DFT results

orthorhombic Ce4O4S3 in Pbam, no. 55 by r2SCAN → resistivity–mean free path product along the worst axis 688 ×10⁻¹⁶ Ω m², spin polarization of the current 50 %